Computed values

In2AlP3 (P-3m1) by vdW-DF3-opt2 => cell volume V 116.0 Å³, number of atoms in the cell 6, volume per atom 19.34 Å³
BaZn (Cmcm) by DFT (PBEsol) => unit cell volume (8 atoms) 262.8 Å³
Ag4CdLa5 (P4/mmm) by r2SCAN meta-GGA => unit cell volume 282.6 Å³, number of formula units Z 1
elpasolite Cl6Cs2NaY by DFT (PBE) => unit-cell volume (Z = 4) 1292 Å³
CLaO (C2/m) by r2SCAN+rVV10 => cell volume (Z = 4) 205.1 Å³
TaVO5 (Pnma) by r2SCAN meta-GGA => conventional cell volume (28 atoms) 460.3 Å³
Al2AsInSb2 (P3m1) by PET-MAD-S 1.6 (machine-learned potential) => unit cell volume (Z = 1) 173.8 Å³
Al3Ti2 (Fdd2) by PET-OMAD-S (machine-learned potential) => conventional cell volume 635.7 Å³, number of atoms in the cell 40